Formula; Space group; Theory; Migration barrier for O by vacancies along the easiest path [eV]
Ba₃Zr₂O₇; I4/mmm, no. 139; r2SCAN (on a learned potential's structures, which DFT didn't relax again where its forces were small, with any size correction from that potential's own relaxations); 0.74